First-principles data

At the MACE-MPA-0 (machine-learned potential) level, the barium manganese nitride BaMnN$_3$ in Cmcm shows a cell volume V (Z = 4) of 308.6 Å³.
At the PET-OMAD-S (machine-learned potential) level, the yttrium tin selenide Y$_2$SnSe$_4$ in C2/m shows a unit cell volume (14 atoms) of 401.9 Å³.
At the r2SCAN level, Li2IrF in R-3m shows a conventional cell volume (hexagonal axes, Z = 3) of 132.2 Å³.
At the r2SCAN level, NaAlS2 in R-3m shows a unit cell volume (hexagonal axes) of 257.3 Å³ and a number of formula units Z of 3.